HfSH2 in R-3m, rhombohedral by HSE06+D3(BJ) -> computed lowest direct bandgap 1.714 eV
SiC in Imm2 by GFN1-xTB (tight binding) -> computed lowest direct bandgap 1.850 eV; vs measured: SiC (cubic, F-43m): smallest direct gap = 6.0 eV (300 K)
CdSnO2 in Pmm2, orthorhombic, at 8 GPa by HISS -> computed lowest direct bandgap 1.684 eV, mh* (harmonic average over directions) 0.505 m_0
BaLaS2F in P4/nmm, tetragonal by HSE06 -> computed lowest direct bandgap 1.347 eV